Mn4FeO8 (C2/m) by r2SCAN+U shifted to the HSE06 gap -> calculated onset above band gap 0.48 eV, onset of direct absorption at 10 per μm 2.16 eV, direct absorption at 589 nm 6.4 per μm, efficiency of an ideal solar cell 0.5 μm thick by direct absorption 16.7 %